Sc6P3TeSe2 (space group C2/m); vdW-DF3-opt1; volume of the unit cell (24 atoms) 475.8 Å³
rhombohedral nickel lead oxide NiPbO3 (space group R-3); DFT (r2SCAN); unit cell volume (hexagonal axes) 458.1 Å³; number of formula units Z 6
MgGeP2O8 (space group C2/m); DFT-PBEsol; conventional cell volume (Z = 2) 253.5 Å³
Ra2AuO3 (space group Immm); PET-MAD-S 1.6 (machine-learned potential); conventional cell volume (12 atoms) 237.4 Å³; volume per atom 19.79 Å³